Calculated properties

PtS2 in Pbca, #61 by r2SCAN+D4 -> total spin moment 0.00 μB per formula unit
C15 Ir2Y in Fd-3m, #227 by GGA-PBEsol -> total spin moment 0.00 μB per formula unit
SrCoS2O8 in R-3, #148 by r2SCAN+U -> total spin moment 3.0 μB per formula unit
MoN2 in P-6m2, #187 by r²SCAN -> total spin moment 0.00 μB per formula unit
Ca3Si2P4 in P21/c, #14 by r2SCAN+rVV10 -> total spin moment 0.00 μB per formula unit
P3O6N in P-62c, #190 by r²SCAN -> total spin moment 0.00 μB per formula unit
FeMg3O4 in Pm-3m, #221 by mBEEF (remark: other calculations of this phase find no net moment) -> total spin moment 4.0 μB per formula unit
MnCaO3 in R-3, #148 by r2SCAN+rVV10 -> total spin moment 0.00 μB per formula unit
Au4CoSn2S7 in C2 by WC (remark: not the ground state) -> total spin moment 3.00 μB per formula unit
CaBi2O4 in C2/m by r2SCAN+U -> total spin moment 0.00 μB per formula unit
TaNdCa2O6 in Pc, #7 by r²SCAN (remark: 4f moments left out) -> total spin moment 0.00 μB per formula unit
PdAgF6 in P-1, #2 by r²SCAN -> total spin moment 1.00 μB per formula unit
VMnCo2 in Fm-3m by r²SCAN -> total spin moment 5.91 μB per formula unit
2H beta-GaSe by vdW-DF-cx -> total spin moment 0.00 μB per formula unit
NiCo3B2 in Fmm2, #42 by GGA-PBE (remark: other calculations of this phase find no net moment) -> total spin moment 2.70 μB per formula unit
CeZr2O6 in Pca21 by GGA-PBEsol -> total spin moment 0.00 μB per formula unit
Cu2Zr2Mg in P4/mbm, #127 by GGA-PBEsol -> total spin moment 0.00 μB per formula unit
Ca2Mg(CO3)3 in C2 by r²SCAN -> total spin moment 0.00 μB per formula unit
Rh3Pt12Zn in P4/mmm by r²SCAN -> total spin moment 5.35 μB per formula unit
CrMg2F6 in P2/m, #10 by r2SCAN+U -> total spin moment 0.00 μB per formula unit
Sc2Ba2Te5 in Immm, #71 by r²SCAN -> total spin moment 0.00 μB per formula unit
NaCl-type GdP by LDA (VWN) (remark: other calculations of this phase find no net moment) -> total spin moment 6.98 μB per formula unit
RhKRbCl6 in P312, #149 by r2SCAN+rVV10 -> total spin moment 0.00 μB per formula unit
LiC in Immm, #71 by r²SCAN -> total spin moment 0.00 μB per formula unit